First-principles data

When the Nb-Pd-Zn compound NbPd₉Zn₂ (space group P4/mmm, tetragonal) is calculated with r2SCAN meta-GGA, the free-carrier plasma energy without interband screening is 3.80 eV, the minimum unscreened plasma energy over polarizations is 2.72 eV, the −ε1/ε2 at 633 nm is 0.15, the total solar absorptance of an opaque surface is 37 %, the fraction of daylight transmitted by a 10-nm-thick film is 14 % and the spectral width of the hyperbolic regime is 0.00 eV.
We ran r2SCAN meta-GGA on Mn5Si (space group Cmmm) and found that its free-carrier plasma energy without interband screening is 3.54 eV, its minimum unscreened plasma energy over polarizations is 2.87 eV, its position of the lowest plasmon resonance is 18.20 eV, its total solar absorptance of an opaque surface is 44 %, its fraction of daylight transmitted by a 10-nm-thick film is 23 % and its spectral width of the hyperbolic regime is 0.00 eV.
We ran r2SCAN meta-GGA on the Na-Sn compound Na₉Sn₄ (space group P6₃/mmc, hexagonal) and found that its free-carrier plasma energy without interband screening is 2.77 eV, its minimum unscreened plasma energy over polarizations is 1.58 eV, its position of the lowest plasmon resonance is 9.77 eV, its total solar absorptance of an opaque surface is 56 %, its fraction of daylight transmitted by a 10-nm-thick film is 31 % and its spectral width of the hyperbolic regime is 0.01 eV.
We ran r2SCAN meta-GGA on Sc2CH2 (space group P-3m1) and found that its free-carrier plasma energy without interband screening is 2.04 eV, its minimum unscreened plasma energy over polarizations is 1.92 eV, its position of the lowest plasmon resonance is 0.64 eV, its onset of interband transitions is 1.23 eV, its optical transparency window width ΔE above the plasmon is 0.59 eV and its total solar absorptance of an opaque surface is 66 %.
When the Pd-Pt-In compound Pd₈Pt₂In (space group C2/m, monoclinic) is calculated with r2SCAN meta-GGA, the free-carrier plasma energy without interband screening is 4.09 eV, the minimum unscreened plasma energy over polarizations is 3.82 eV, the position of the lowest plasmon resonance is 22.21 eV, the −ε1/ε2 at 633 nm is 0.84, the total solar absorptance of an opaque surface is 26 % and the fraction of daylight transmitted by a 10-nm-thick film is 23 %.
We ran r2SCAN meta-GGA on the Ca-Mg-Ni compound CaMg₃Ni₂ (space group P6/mmm, hexagonal) and found that its free-carrier plasma energy without interband screening is 4.75 eV, its minimum unscreened plasma energy over polarizations is 3.95 eV, its position of the lowest plasmon resonance is 10.75 eV, its −ε1/ε2 at 633 nm is 0.38, its total solar absorptance of an opaque surface is 31 % and its fraction of daylight transmitted by a 10-nm-thick film is 27 %.
When the Sr-Ca-Mg compound SrCa₂Mg₉ (space group R3̄m, rhombohedral) is calculated with r2SCAN meta-GGA, the free-carrier plasma energy without interband screening is 4.60 eV, the minimum unscreened plasma energy over polarizations is 4.50 eV, the position of the lowest plasmon resonance is 9.96 eV, the −ε1/ε2 at 633 nm is 1.3, the total solar absorptance of an opaque surface is 22 % and the fraction of daylight transmitted by a 10-nm-thick film is 35 %.
We ran r2SCAN meta-GGA on LaPd4In2Ga (space group R-3m) and found that its free-carrier plasma energy without interband screening is 5.22 eV, its minimum unscreened plasma energy over polarizations is 3.65 eV, its position of the lowest plasmon resonance is 11.66 eV, its −ε1/ε2 at 633 nm is 1.0, its total solar absorptance of an opaque surface is 34 % and its fraction of daylight transmitted by a 10-nm-thick film is 47 %.
We ran r2SCAN meta-GGA on the Zr-Pd-Zn compound ZrPd₆Zn₅ (space group Cmmm, orthorhombic) and found that its free-carrier plasma energy without interband screening is 4.29 eV, its minimum unscreened plasma energy over polarizations is 2.71 eV, its position of the lowest plasmon resonance is 11.58 eV, its −ε1/ε2 at 633 nm is 0.03, its total solar absorptance of an opaque surface is 41 % and its fraction of daylight transmitted by a 10-nm-thick film is 22 %.
We ran r2SCAN meta-GGA on the Ni-Zn-Ga compound Ni₅ZnGa₄ (space group P4/mmm, tetragonal) and found that its free-carrier plasma energy without interband screening is 6.65 eV, its minimum unscreened plasma energy over polarizations is 6.23 eV, its position of the lowest plasmon resonance is 15.53 eV, its −ε1/ε2 at 633 nm is 0.17, its total solar absorptance of an opaque surface is 38 % and its fraction of daylight transmitted by a 10-nm-thick film is 40 %.
We ran r2SCAN meta-GGA on Sc2Ir5GeSi2 (space group P4/mbm) and found that its free-carrier plasma energy without interband screening is 4.78 eV, its minimum unscreened plasma energy over polarizations is 2.25 eV, its position of the lowest plasmon resonance is 20.22 eV, its total solar absorptance of an opaque surface is 45 %, its fraction of daylight transmitted by a 10-nm-thick film is 26 % and its spectral width of the hyperbolic regime is 0.34 eV.
We ran r2SCAN+rVV10 on Y8Ga3Te4Se (space group R-3m) and found that its free-carrier plasma energy without interband screening is 1.99 eV, its minimum unscreened plasma energy over polarizations is 1.80 eV, its position of the lowest plasmon resonance is 15.21 eV, its total solar absorptance of an opaque surface is 58 %, its fraction of daylight transmitted by a 10-nm-thick film is 47 % and its spectral width of the hyperbolic regime is 0.00 eV.
When the Sc-Pd-Al compound Sc₃PdAl₁₂ (space group P4/mmm, tetragonal) is calculated with r2SCAN meta-GGA, the free-carrier plasma energy without interband screening is 4.36 eV, the minimum unscreened plasma energy over polarizations is 3.05 eV, the position of the lowest plasmon resonance is 15.67 eV, the −ε1/ε2 at 633 nm is 0.12, the total solar absorptance of an opaque surface is 36 % and the fraction of daylight transmitted by a 10-nm-thick film is 14 %.
We ran r2SCAN meta-GGA on Hf₃NiIr₂Zn₂Al (space group Amm2, orthorhombic) and found that its free-carrier plasma energy without interband screening is 3.09 eV, its minimum unscreened plasma energy over polarizations is 2.48 eV, its position of the lowest plasmon resonance is 17.97 eV, its total solar absorptance of an opaque surface is 43 %, its fraction of daylight transmitted by a 10-nm-thick film is 23 % and its spectral width of the hyperbolic regime is 0.00 eV.
We ran r2SCAN meta-GGA on the Ni-Zn-Ga compound Ni₅ZnGa₂ (space group Cmmm, orthorhombic) and found that its free-carrier plasma energy without interband screening is 3.19 eV, its minimum unscreened plasma energy over polarizations is 2.65 eV, its position of the lowest plasmon resonance is 17.06 eV, its −ε1/ε2 at 633 nm is 0.61, its total solar absorptance of an opaque surface is 36 % and its fraction of daylight transmitted by a 10-nm-thick film is 28 %.
We ran r2SCAN meta-GGA on Zr3GaAl3 (space group C2/m) and found that its free-carrier plasma energy without interband screening is 2.68 eV, its minimum unscreened plasma energy over polarizations is 2.51 eV, its position of the lowest plasmon resonance is 15.83 eV, its total solar absorptance of an opaque surface is 47 %, its fraction of daylight transmitted by a 10-nm-thick film is 27 % and its spectral width of the hyperbolic regime is 0.00 eV.